Compound, Symmetry, Case, Theory, Remark, Result
Al3O3N, R-3m, substitutional C on the O site (C_O), HSE06, further charges may be stable, (4+/3+) transition level above the valence band 0.49 eV; (4+/3+) transition level below the conduction band 5.36 eV; (3+/2+) triple donor level above the valence band 0.94 eV; (3+/2+) triple donor level below the conduction band 4.91 eV; (2+/+) double donor level above the valence band 1.19 eV; (2+/+) double donor level below the conduction band 4.66 eV
Y5Au2Te2, Cmce, -, r²SCAN+rVV10, -, V_zz(Te) -3.42 ×10²¹ V/m²
SrMgSi2P4, I-4, -, r²SCAN, -, single-crystal elastic constant C16 -1.5 GPa
LiMgCd2BeInS6, P2/m, (001) surface, band alignment in G0W0 (on r²SCAN's bands), -, E_vac − E_VBM at the G0W0 level 8.08 eV; surface G0W0 electron affinity 4.71 eV
BaIr2In9, P6/mmm, neutral In vacancy, r²SCAN, -, vacancy-induced change in total magnetic moment 0.00 μB
CsCaUI6, P-31c, -, r²SCAN+U, -, Ca quadrupolar coupling magnitude 0.174 MHz; highest NQR transition frequency for Ca 0.037 MHz; V_zz(I) -11.9 ×10²¹ V/m²; EFG asymmetry parameter η at the I site 0.42; I quadrupolar coupling magnitude 198 MHz; highest NQR transition frequency for I 57.4 MHz
rock-salt BaSe, Fm-3m, N on Se's site, r²SCAN+rVV10 with HSE06 band edges, -, FWHM at 300 K of the luminescence from hole capture by a centre of charge -1 0.43 eV
ZrVS4, Pc, -, SevenNet-l3i5 (machine-learned potential), doubtful: it relaxed to a cell whose proportions differ from the given one's by over 8%, "G_Hill 31.68 GPa; E_Hill 81.89 GPa; VRH Poisson's ratio 0.292; speed of sound (longitudinal, polycrystalline) 5.130 km/s; transverse sound velocity v_t of the polycrystalline aggregate 2.779 km/s; Debye temperature Θ_D from the average sound velocity 350.7 K"
GdAl, Pbcm, -, PBEsol, -, ρ (I ∥ a) at 300 K 290 uOhm cm; electrical resistivity along the b axis at 300 K 130 uOhm cm; electrical resistivity along the c axis at 300 K 63 uOhm cm
Mg2Zn4Se3Te3, Cm, "substitutional Bi on the Te site (Bi_Te) (next to 4 Zn), 1 in 9", PBEsol, -, calculated largest gap near E_F 0.664 eV; calculated energy of the lowest unoccupied state relative to the highest occupied state 0.000 eV
Rh2NiAl3(110) surface, P4/mmm, 4.2 Å film, r²SCAN, -, surface energy 2.00 J/m2
Y3PtO, Cmcm, -, "Ziman's formula (on r²SCAN's electron-phonon coupling, with PBEsol's spin-orbit correction)", -, "temperature coefficient of the phonon-limited resistivity at 300 K (r2SCAN, with any spin-orbit correction) 0.352 % per K"